DFT results

With r2SCAN, we obtain for Co3 Ge4 Y2 (space group Cmce, orthorhombic) a cell volume V of 573.1 Å³ and a number of formula units Z of 4.
With PET-MAD-S 1.6+D3(BJ) (machine-learned potential), we obtain for B7 In1 N8 (space group Imm2, orthorhombic) a unit-cell volume of 332.6 Å³ and a number of atoms in the cell of 32.
With MACE-MPA-0 (machine-learned potential), we obtain for TiSiO4 (space group Pmc21) a cell volume (12 atoms) of 216.2 Å³.
Calculations on ScTa2WC4 (space group P4/mmm) with r2SCAN yield a volume of the conventional unit cell (8 atoms) of 88.32 Å³.
Calculations on Hg3 S2 Se3 Te1 Zn3 (space group P31m, trigonal) with Stillinger-Weber (force field) yield a unit cell volume (Z = 1) of 302.8 Å³.
With r²SCAN+D3(BJ)-ATM+SOC, we obtain for CsIBr (space group Cm) a cell volume V (Z = 4) of 621.3 Å³.
With r2SCAN, we obtain for Al6 B1 (space group P-3m1, trigonal) a cell volume V (42 atoms) of 612.4 Å³.
Calculations on Bi8 Cs2 Se13 (space group P21/m, monoclinic) with r²SCAN+rVV10 yield a cell volume of 1433 Å³ and a number of formula units Z of 2.